DFT results

crystal  space group  system  method  remark  result
monoclinic SnPO3F  P2_1/c  T/K = 300  r²SCAN+rVV10  -  50% quantile of the κL-weighted phonon frequency distribution 41 1/cm; 90% quantile of the κL-weighted phonon frequency distribution 229 1/cm
monoclinic zirconium vanadium carbide Zr2V2C3  C2/m  -  r²SCAN  -  phonon-limited resistivity at 300 K along the most conductive direction (r2SCAN, with any spin-orbit correction) 28.56 μΩ cm
LiBaLuS3  Cmcm  -  HSE06  -  theoretical E_gap 2.70 eV
tetragonal titanium zinc silicide TiZn2Si  P4/mmm  -  r²SCAN  -  density of states at the Fermi level 0.26 per eV per atom
monoclinic RhIrZn2 intermetallic  Cm  -  r²SCAN  -  second-order elastic constant C44 85.5 GPa; second-order elastic constant C55 79.5 GPa; second-order elastic constant C66 58.6 GPa; second-order elastic constant C15 12.2 GPa; second-order elastic constant C25 -24.0 GPa; second-order elastic constant C35 -10.7 GPa
Si33.33O66.67 glass (at.%)  -  F on the O site  HSE06  this method missed its lab check; a learned potential made the glass; HSE06 spreads holes too much in silica; only 3 of 6 sites gave a value  standard deviation over sites of the vertical charge transition level above the VBM, charge +1 to 0 0.06 eV
orthorhombic Pd2AgSn intermetallic  Pmmm  -  PET-MAD-S 1.6 (machine-learned potential)  -  lowest optical-branch frequency at the BZ center (negative for an imaginary mode) 57.12 1/cm
monoclinic yttrium silver germanide Y2AgGe  P2_1/m  -  r²SCAN  -  density of states at the Fermi level 0.55 per eV per atom